| compound | space group | theory | volume of the conventional unit cell (Z = 4) [Å³] | volume per atom [Å³] |
|---|---|---|---|---|
| MgCr6Sn | Cmcm | r²SCAN | 509.8 | 15.93 |